## CoTi2WN5 [C2/m]
r²SCAN results
density ρ: 7.42 g/cc
cohesion energy: 6.08 eV/atom
DOS at the Fermi level: 0.16 per eV per atom

## Li2FeSiO4 [Pmn2_1]
r²SCAN+U results
magnetization M: 0.00 μB/atom

## HfTa3Ni3Al5 [Cm], partner: sapphire(0001)
r²SCAN results
r2SCAN-calculated adhesion work of the interface with (0001) sapphire: 2.92 J m-2

## Nb3Mn8Si [P3m1]
r²SCAN results
cell volume per atom: 13.8 A^3/atom

## ZnSO4 [Pnma]
r²SCAN with HSE06 band edges results
remark: only lower bounds; By its imaginary polar vibration the perfect crystal would distort at 0 K, and these numbers are for the undistorted form
p-type Fermi-level pinning energy relative to the valence band maximum: 1.49 eV
n-type pinning energy below the conduction band minimum: 2.41 eV

## Cu4MnSi2S7 [C2]
r²SCAN results
rms displacement of Cu along the a axis at 298 K: 0.125 Å
rms displacement of Cu along the b axis at 298 K: 0.121 Å
r.m.s. amplitude of thermal vibration of Cu along the c-axis at T = 298 K: 0.121 Å
rms displacement of Mn along the a axis at 298 K: 0.124 Å
rms displacement of Mn along the b axis at 298 K: 0.107 Å
r.m.s. amplitude of thermal vibration of Mn along the c-axis at T = 298 K: 0.106 Å

## Ba2HoTaO6 [I4/m]
r²SCAN results
electronic contribution to the dielectric constant: 4.28
ε0 − ε∞: 32.1
refractive index: 2.07
linear birefringence: 0.007
optical reflectivity at photon energies below Eg: 0.121
electronic polarizability volume: 18.7 Å³ per formula unit

## BaAc2MnS5 [I4/mcm]
r²SCAN+rVV10 results
largest local spin moment inside an integration sphere: 3.99 μB

## ordered Ba3GeBr1.5Cl0.5 [C2/m]
r²SCAN+rVV10 results
orbital-resolved DOS at EF for Ba 5d (eV⁻¹ per Ba atom): 0.16
orbital-resolved DOS at EF for Ge 4s (eV⁻¹ per Ge atom): 0.00
orbital-resolved DOS at EF for Ge 4p (eV⁻¹ per Ge atom): 0.40
orbital-resolved DOS at EF for Br 4p (eV⁻¹ per Br atom): 0.006
orbital-resolved DOS at EF for Cl 3p (eV⁻¹ per Cl atom): 0.001

## MgV4O8 [C2]
r²SCAN+U results
cell volume per atom: 11.2 A^3/atom

## PtSnS4 [C2/m]
r²SCAN+rVV10 results
single-crystal elastic constant C44: 59.2 GPa
single-crystal elastic constant C55: 17.6 GPa
single-crystal elastic constant C66: 13.7 GPa
single-crystal elastic constant C15: -2.2 GPa
single-crystal elastic constant C25: -3.5 GPa
single-crystal elastic constant C35: -22.1 GPa

## Li7Nb8O24 [P1]
HSE06 results
maximum absolute local magnetic moment on O (atomic-sphere integration): 0.72 μB

## SrPt3P [P4/nmm]
PBEsol with spin–orbit coupling results
maximum phonon energy: 54 meV

## Y5AgTe4 [I4/m]
HSE06 results
calculated bandgap energy: 0.00 eV

## ordered MgSnAs0.5P1.5 [C2], hole transport
r²SCAN with spin–orbit coupling results
thermopower at 300 K for a doping level of 1e+18 cm⁻³: 483 uV/K
thermopower at 300 K for a doping level of 1e+19 cm⁻³: 297 uV/K
thermopower at 300 K for a doping level of 1e+20 cm⁻³: 155 uV/K
thermopower at 300 K for a doping level of 1e+21 cm⁻³: 64 uV/K

## La2YRh [Pnma]
r²SCAN results
principal component of the electric field gradient at the lanthanum site: -5.21 ×10²¹ V/m²
electric field gradient asymmetry η at the lanthanum nucleus: 0.75
modulus of the lanthanum nuclear quadrupole coupling e²Qq/h: 26.0 MHz
highest-frequency La NQR line: 5.22 MHz
principal component of the electric field gradient at the yttrium site: -7.57 ×10²¹ V/m²
electric field gradient asymmetry η at the yttrium nucleus: 0.20

## ordered Ge0.75Sn0.25 [P3m1]
HSE06 results
remark: doubtful: it includes the strain energy of another functional's geometry
E_f: 0.10 eV/atom

## HfGa2 [P6/mmm]
LDA results
remark: doubtful: it includes the strain energy of another functional's geometry
E_f: -0.36 eV/atom

## Ba2Mg6AgAl [R-3m]
r²SCAN results
ε2 at 0.5 eV excluding the intraband (Drude) term: 45
ε2 at 0.75 eV excluding the intraband (Drude) term: 50
ε2 at 1 eV excluding the intraband (Drude) term: 39
ε2 at 1.25 eV excluding the intraband (Drude) term: 36
ε2 at 1.5 eV excluding the intraband (Drude) term: 27
ε2 at 2 eV excluding the intraband (Drude) term: 21

## B1 MgS, (110) facet, terminated by half a layer of MgS, with MgS beneath, from the bulk band edges
HSE06 results
valence band maximum below the vacuum level: 6.02 eV

## RbHPo [Amm2]
HSE06 results
calculated electronic band gap Eg with SOC included: 0.00 eV

## C12H18BaN8O10 [C2], CB electrons
r²SCAN with spin–orbit coupling results
remark: The electrons are so heavy that they may hop rather than move in bands, which the calculation assumes
(S²σ/τ)_max at T = 300 K: 6.2 ×10¹⁰ W/(m K² s)
(S²σ/τ)_max at T = 600 K: 7.7 ×10¹⁰ W/(m K² s)
(S²σ/τ)_max at T = 900 K: 7.1 ×10¹⁰ W/(m K² s)

## Cu2HgSiTe2Se2 [C2]
r²SCAN+rVV10 results
principal component of the electric field gradient at the copper site: -1.21 ×10²¹ V/m²
electric field gradient asymmetry η at the copper nucleus: 0.31
modulus of the copper nuclear quadrupole coupling e²Qq/h: 6.44 MHz
highest-frequency Cu NQR line: 3.27 MHz
principal component of the electric field gradient at the silicon site: -0.36 ×10²¹ V/m²
electric field gradient asymmetry η at the silicon nucleus: 0.21

## Ba3Zr2O7 [I4/mmm]
HSE06 results
magnetization M: 0.00 μB/atom